We ran rVV10 on monoclinic C16H24Br4CuN2 (C2) (remark: another spin order may be lower) and found that its total magnetic moment is 1.00 μB/formula unit.